Simulation summary

compound, space group, theory, unit cell volume [Å³], number of atoms in the cell
Ca3CuNi2N3, #66, r²SCAN, 534.2, 36